Simulation summary

| Compound | Symmetry | Theory | Magnetisation μ0M [T] | Spin polarization at the Fermi level [%] |
|---|---|---|---|---|
| Ba4PdTeI2 | P2/m, #10 | r2SCAN+rVV10 | 0.055 | 43 |